DFT results

hybrid DFT (HSE06) run on Mn₆Mg₄BaO₁₅ (#229) finished: calculated single-spin-channel band gap = 4.88 eV
r2SCAN+rVV10 run on GaMgS₂Cl (#160) finished: bulk elastic modulus = 37 GPa
r2SCAN+rVV10 with HSE06 band edges run on La₂SiO₅(100)/RbTbSe₂(101̄4) (remark: 4f levels left out) finished: valence-band edge of La₂SiO₅ above that of RbTbSe₂ = -1.71 eV, conduction-band edge of La₂SiO₅ above that of RbTbSe₂ = 1.99 eV
DFT (r2SCAN) run on Co₂GeS₄ (#62) finished: ΔHf = -0.41 eV/atom
DFT (r2SCAN) run on K2Ca2Si2O7 (P-31m) finished: energy offset between the first and second valence bands = 0.00 eV
DFT (r2SCAN) run on IrSnCa₂O₆ (#14) finished: c-axis electron effective mass = 5.2 mₑ, conduction-band effective mass along b = 13 mₑ
r2SCAN with HSE06 band edges run on coesite (SiO₂) (#15), H interstitial defect finished: (1+/1−) charge transition level above the VBM = 4.96 eV, (1+/1−) charge transition level below the CBM = 2.74 eV
DFT (PBEsol) run on Fe₂NbTi₃ (#123) finished: elastic modulus C33 = 249.9 GPa, elastic modulus C44 = 72.87 GPa, Poisson's ratio (Voigt–Reuss–Hill average) = 0.331, polycrystalline longitudinal sound velocity = 6.293 km/s, isotropic aggregate VS = 3.165 km/s, Debye temperature (elastic) = 439.0 K
r2SCAN+U+rVV10 run on C4H12N2O6V2 (P21/c), (101) surface, ending in half a plane of O2H2 over H (out of VCNH), H (out of COH3), COH2 (out of COH3), VCN (out of VCNH), half a plane of O2H2 and O2H2, from the bulk band edges finished: surface IP = 7.14 eV
WC run on Rh₃Lu₃LiNa₂Sb₃ (#44) (remark: doubtful: it includes the strain energy of another functional's geometry) finished: enthalpy of mixing ΔH_mix from the F4̄3m end members LiLuRhSb and NaLuRhSb = 4.218 meV atom⁻¹
MGGAC run on As (#166) finished: calculated Eg = 0.00 eV [experiment: As (amorphous): band gap 1.18 eV (300 K)]
DFT (r2SCAN) run on W₂AgErO₈ (#12), calculated at 600 K finished: wavenumber below which vibrational modes carry 50% of the heat current = 60 cm^-1, wavenumber below which vibrational modes carry 90% of the heat current = 668 cm^-1
r2SCAN+U run on CoSrP₂O₇ (#14) finished: mean Co spin moment together with the spin it induces in its surroundings = 3 Bohr magnetons
PET-OMat-S (machine-learned potential) run on BAl₂InN₃P (#38) finished: enthalpy of mixing ΔH_mix from the Amm2 end members BAl₃N₃P and BIn₃N₃P = -7.662 meV atom⁻¹
DFT (PBEsol) run on Tl₃Sr₂BaS₃Cl₃ (#8), +2% (001) biaxial strain, out-of-plane dimension fixed finished: low-frequency dielectric constant = 10.7
DFT (r2SCAN) run on Mg₃Ba₂F₁₀ (#12) finished: energy above the ground-state hull = 0.0 meV atom⁻¹, cohesive energy (E_coh) = 5.19 eV/atom, ρ = 4.51 g/cm^3